DFT results

r2SCAN gives the AgLaOSe (100) surface (space group P4/nmm, tetragonal) (film 6.1 angstroms in thickness) a valence band maximum below the vacuum level of 3.70 eV.
HSE06 predicts that the F2NP (100) surface (space group Cmc2_1, orthorhombic) (F termination above PN, from the bulk band edges) has a valence band maximum below the vacuum level of 8.56 eV.